First-principles data

When Ba₄In₂O [P2₁/m] is calculated with r²SCAN, the E_hull is 53 meV per atom, the cohesive energy of the solid is 3.37 eV atom⁻¹ and the mass per unit volume is 4.60 g/cm³.
When Al(Sn) in orthorhombic ZnSnN₂ [Pna2₁] is calculated with a hydrogen-like model (on r2SCAN's band mass) (remark: a hydrogen-like estimate), the trap depth of the deepest defect level, relative to the nearest band edge is 0.05 eV and the Al acceptor level above the valence band maximum is 0.05 eV.
We ran r2SCAN+D4 on Si₂Te [Cmcm] and found that its volume per atom is 26.0 Å³ per atom.
When a slab model of the (010) surface of SrRuSi₂ (around 8 Å in thickness, indices relative to the ordered structure's axes, outermost Ru exchanged for Co) is calculated with HSE, the DOS within ~0.2 eV of E_F is 0.353 states/eV per atom.
We ran r2SCAN+rVV10 with HSE06 band edges on Br on Se's site in As2Se3 [Pnma] (site 4c at 0.37 0.25 0.56, in the growth that favours it most) (remark: The perfect crystal gains by a distortion that a defect or a carrier set off in another calculation, so it is probably unstable at 0 K, and these numbers are for the undistorted form) and found that its defect formation energy with E_F halfway between the VBM and CBM is 0.57 eV.
When C(O) in a-SnO₂ (site average, E_F − E_V = 0, references: C (graphite), O₂ (molecule)) is calculated with r²SCAN (remark: the same calculation in HSE06 failed its lab check; a learned potential made the glass), the ΔH_f of the defect, charge state +2 is 1.27 eV, the ΔH_f of the defect, charge state 0 is 5.05 eV and the ΔH_f of the defect, charge state -2 is 10.44 eV.
We ran r²SCAN on RhIrAl₂ [Fm3̄m] and found that its L* (CIELAB colour) is 73, its a* is 2, its CIE 1976 b* coordinate is 4 and its C*_ab is 5.
When n-type conduction in Ca₃Rh₈B₆ [Fmmm] is calculated with r2SCAN with spin–orbit coupling (remark: The undoped crystal's own electrons and holes change the coefficient by 10 μV/K or more up to 10²¹ per cm³ at 300 K, up to 10²¹ at 600 K and up to 10²¹ at 900 K, and the second set's often at heavier doping and lower temperature too. Those values, of which some even have their sign reversed, hang on the overlap, and on giving electrons and holes the same relaxation time. r2SCAN can close a real gap), the Seebeck coefficient at 600 K and a carrier concentration of 1e+18 cm⁻³ is -1 uV/K, the Seebeck coefficient at 600 K and a carrier concentration of 1e+19 cm⁻³ is -1 uV/K, the Seebeck coefficient at 600 K and a carrier concentration of 1e+20 cm⁻³ is -1 uV/K and the Seebeck coefficient at 600 K and a carrier concentration of 1e+21 cm⁻³ is 2 uV/K.
We ran LAK on BiSbS₂Br₂ [P1̄] and found that its average electron effective mass is 0.34 m₀.
When Ba2IrH5 [I4mm] is calculated with r²SCAN, the average electron effective mass is 1.00 m₀.
When Ag5Au6Ga [Cmmm] is calculated with r²SCAN, the ρλ along the worst axis is 12.0 ×10⁻¹⁶ Ω m².
When MnCu₂Au₂ [C2/m] is calculated with r²SCAN, the bulk modulus B_0 is 142 GPa.
We ran r²SCAN on D024 TiPt₃ [P6₃/mmc] (remark: without LO-TO splitting) and found that its highest optical phonon frequency at Γ is 245 1/cm.
When Agᵢ in AgTaO₃ [R3̄c] is calculated with r2SCAN with HSE06 band edges, the spectral width of the emission at T = 300 K (e⁻ capture, initial q = +2) is 0.62 eV.
When Tl₂BaFe₃F₁₂ [C2/m] is calculated with r2SCAN+U, the average Bader charge of Tl is 0.90 e, the average Bader charge of Ba is 1.74 e, the average Bader charge of Fe is 1.96 e and the average Bader charge of F is -0.78 e.
When ScZr₂Te₄ [C2/m] is calculated with r2SCAN+rVV10, the unscreened free-carrier plasma energy ħω_p is 2.35 eV, the minimum principal-axis bare plasma energy ħω_p,min is 1.48 eV, the position of the lowest plasmon resonance is 17.16 eV, the opaque-surface solar absorptance α_sol is 62 %, the luminous transmittance of a 10 nm thick film is 45 % and the hyperbolic spectral bandwidth Δ(ħω) is 0.00 eV.
We ran r²SCAN on ordered Cd₀.₈Zn₀.₂S₀.₆Te₀.₄ [R3m] (remark: doubtful: the gap is so narrow that the bands may be inverted) and found that its hole effective mass m_h* harmonically averaged over directions is 0.221 m₀.
We ran r²SCAN on CrP4 [C2/c] and found that its chromium 3d occupation number per atom is 5.3, its band center ε_3d − E_VBM of occupied Cr states is -2.45 eV, its phosphorus 3p occupation number per atom is 3.4 and its band center ε_3p − E_VBM of occupied P states is -5.18 eV.
When Y₆Mg₅Ag [Cmmm] is calculated with r²SCAN, the average Bader charge of Y is 1.12 e, the average Bader charge of Mg is -0.90 e and the average Bader charge of Ag is -2.21 e.
When ScRuSbO6 [P42nm] is calculated with r²SCAN, the root mean square atomic displacement (O, ∥ c, 298 K) is 0.064 angstrom and the 298 K rms displacement ⟨u_⊥c²⟩^(1/2) of oxygen atoms is 0.077 angstrom.
We ran r2SCAN+U on Li2FeRhO4 [Imma] and found that its shear modulus μ is 66 GPa and its Young's modulus is 171 GPa.
We ran r2SCAN+rVV10 on SrMg₂As₂(0001) (P3̄m1) covered by NiTiO₃(0001) (R3̄) and found that its W_sep is 1.60 J/m2, its minimum distance across the interface d_min is 1.99 angstrom and its interface dipole barrier is -0.31 eV.
We ran r2SCAN+D4 on C₁₀H₆F₆N₂O₂ [P1̄] (6 GPa) (remark: doubtful: the cell isn't fully relaxed) and found that its calculated band gap is 2.85 eV.
When Ti₄Al₃ [P6/mmm] is calculated with r²SCAN, the nearest-neighbour spacing d(Ti–Ti) is 2.27 angstrom, the nearest-neighbour spacing d(Al–Al) is 2.57 angstrom and the d_NN(Ti–Al) is 2.88 angstrom.